Simulation summary

Formula & Space group & Theory & Total spin moment [μB per formula unit] \\
\hline
Li14Si3O13 & P-1 & r²SCAN & 0.00 \\